Simulation summary

We ran r²SCAN on Fe$_{3}$Pd$_{2}$Pt (space group Cmmm, #65) and found that its field gradient Vzz (Pd) is 3.56 ×10²¹ V/m², its field gradient's asymmetry (Pd) is 0.08, its quadrupole coupling size (Pd) is 56.9 MHz and its highest NQR line (Pd) is 17.0 MHz.
When Sc$_{2}$GeN (space group R-3m, #166) is calculated with r²SCAN, the unscreened plasma energy of free electrons is 4.17 eV, the least unscreened plasma energy over polarisations is 2.35 eV, the lowest plasmon is 14.49 eV, the plasmonic quality −ε1/ε2 at 633 nm is 0.13 and the sunlight absorbed by an opaque piece is 46 %.
We ran GGA-PBEsol on pentavanadium octasulfide (space group C2/m, #12) (+1.5% (100) biaxial strain, out-of-plane dimension fixed) and found that its net magnetic moment is 0.12 μB/atom.
We ran r²SCAN shifted to the HSE06 gap on Sr$_{4}$Cu$_{2}$O$_{7}$ (space group P2$_{1}$/c, #14) and found that its refractive index at 589 nm (perpendicular to the bc plane) is 2.68, its refractive index at 589 nm (along c) is 3.37 and its refractive index at 589 nm (along b) is 3.47.
When Ba$_{3}$BiP (space group Pnma, #62) is calculated with r²SCAN+rVV10 shifted to the HSE06 gap, the refractive index at 589 nm (along a) is 4.09, the refractive index at 589 nm (along b) is 3.91 and the refractive index at 589 nm (along c) is 3.79.
When the ZrSiSe/1L-GeS junction is calculated with r²SCAN+rVV10, the unrelaxed work of separation is 0.319 J/m², the spacing is 3.163 Å, the work function of the contact is 4.877 eV and the change of vacuum level on adding the sheet is -0.114 eV.
When RbPo (space group Pbam) is calculated with r²SCAN+rVV10 shifted to the HSE06 gap, the calculated onset above band gap is 0.49 eV, the onset of direct absorption at 10 per μm is 1.79 eV and the efficiency of an ideal solar cell 0.5 μm thick by direct absorption is 19.4 %.
We ran r²SCAN on SrAg$_{2}$GaGe (space group I4mm, #107) and found that its wavelength (dip in reflectance) is 460 nm and its reflectance (dip in reflectance) is 43 %.
We ran r²SCAN+D3(BJ) on HgGaSSe (space group P63mc) and found that its volume is 23.6 Å³/atom.
When CsAgI$_{2}$ (space group I4/mcm, #140) is calculated with r²SCAN+rVV10 shifted to the HSE06 gap, the refractive index at long wavelengths is 2.01, the electronic permittivity is 4.05, the refractive index at 589 nm is 2.08, the birefringence at long wavelengths is 0.091, the birefringence at 589 nm is 0.106 and the Abbe number is 20.
We ran r²SCAN on a neutral vacant Cr site in HfCrP (space group Pnma, #62) (Cr-rich) and found that its unrelaxed formation energy is 1.11 eV and its change of net moment is 3.9 μB.
We ran r²SCAN on Ba5AuN (space group No. 15) and found that its field gradient Vzz (N) is -0.28 ×10²¹ V/m², its field gradient's asymmetry (N) is 0.96, its quadrupole coupling size (N) is 0.136 MHz and its highest NQR line (N) is 0.135 MHz.